Simulation summary

Formula & Space group & Method & Minimum vertical band gap from one-shot GW with spin-orbit coupling [eV] & Calculated E$_g$,dir − E$_g$ (G0W0+SOC) [eV] \\
\hline
luzonite-type In$_{0.25}$Ga$_{0.75}$N & - & G0W0@r2SCAN (with r2SCAN's spin-orbit coupling added) & 2.29 & 0.00 \\
Ga$_2$SiPo & I-42d & G0W0@r2SCAN (with r2SCAN's spin-orbit coupling added) & 0.57 & 0.00 \\
lead(IV) oxide & I4/m & G0W0@r2SCAN (with r2SCAN's spin-orbit coupling added) & 1.61 & 0.21 \\
lead zirconate titanate 50/50 & I4mm & G0W0@r2SCAN (with r2SCAN's spin-orbit coupling added) & 3.53 & 0.22 \\
Zn$_3$Al$_2$S$_6$ & R3 & G0W0@r2SCAN (with r2SCAN's spin-orbit coupling added) & 4.28 & 0.00 \\
Na$_2$BiSbSe$_4$ & C2 & G0W0@r2SCAN (with r2SCAN's spin-orbit coupling added) & 0.80 & 0.12 \\
LaAsP$_4$ & P2$_1$/m & G0W0@r2SCAN (with r2SCAN's spin-orbit coupling added) & 1.50 & 0.84 \\
cristobalite-like GeSe2 & I-42d & G0W0@r2SCAN (with r2SCAN's spin-orbit coupling added) & 2.93 & 0.21 \\